## half-Heusler YPdSb, Se_Sb defect, growth conditions most conducive to defect formation
r2SCAN with HSE06 band edges results
defect formation energy at the valence band maximum (q = +1): 1.22 eV
defect formation energy at the valence band maximum (q = 0): 1.63 eV

## wurtzite InAs, V_In defect, growth conditions most conducive to defect formation
r2SCAN+rVV10 with HSE06 band edges results
defect formation energy at the valence band maximum (q = +1): 2.19 eV
defect formation energy at the valence band maximum (q = 0): 2.65 eV
defect formation energy at the valence band maximum (q = -3): 4.21 eV